BeSi2P2 [I4_1/amd, tetragonal]; r2SCAN; unit cell volume 348.4 Å³; number of formula units Z 4
C16H12N8S2 [P-1]; HSE06+D3; unit cell volume 399.1 Å³; number of formula units Z 1
BiPb2TaO6 [Pmm2, orthorhombic]; SevenNet-l3i5 (machine-learned potential); unit cell volume 175.5 Å³; number of formula units Z 1
MnFe4Co [P3m1]; MEAM (force field); unit cell volume (6 atoms) 70.43 Å³; volume per atom 11.74 Å³
Na2InGaSe4 [I-4, tetragonal]; r2SCAN; unit cell volume 454.4 Å³; number of formula units Z 2
CaGeF [R-3m, rhombohedral]; r2SCAN; unit cell volume (hexagonal axes, 18 atoms) 329.6 Å³; volume per atom 18.31 Å³
NaLiHgGeSe4 [I-4]; r2SCAN+rVV10; unit cell volume 416.3 Å³; number of formula units Z 2; volume per atom 26.02 Å³
LiAuRe2O8 [I-4, tetragonal]; MACE-MPA-0+D3(BJ) (machine-learned potential); unit cell volume (24 atoms) 351.5 Å³
AgCu3Ni2Sn2 [R-3m, rhombohedral]; r2SCAN; unit cell volume (hexagonal axes, Z = 3) 341.4 Å³; volume per atom 14.22 Å³
Pd15InBi4 [P4/mmm, tetragonal]; r2SCAN; unit cell volume 339.6 Å³; number of formula units Z 1
Li2AgTl [Fm-3m, cubic]; PBEsol; unit cell volume 272.2 Å³; number of atoms in the cell 16
C6H12S2 [P-1]; PET-MAD-S 1.6+D3(BJ) (machine-learned potential); unit cell volume 405.2 Å³; number of formula units Z 2
La3Pd4Zn7 [C2/m]; r2SCAN; unit cell volume 535.9 Å³; number of atoms in the cell 28
C2H4N12 [P2_1/c, monoclinic]; r2SCAN+rVV10; unit cell volume 374.8 Å³; number of formula units Z 2
K3Ta2AsS11 [Cc]; vdW-DF-cx; unit cell volume (Z = 4) 1642 Å³
In8P7As [R3]; r2SCAN; unit cell volume (hexagonal axes) 1146 Å³; number of formula units Z 3